Calculated properties

| compound | space group | case | method | result |
|---|---|---|---|---|
| HfSiO4 | I41/amd | Na substituting for Hf, 1 in 6 | r²SCAN | ΔE_sub 13.84 eV |
| base-centered orthorhombic (BCO) nickel titanium(021) slab | - | terminated by Ni over Ti | r²SCAN | change in distance of the outermost Ni atoms from the slab midplane on relaxation -0.10 Å |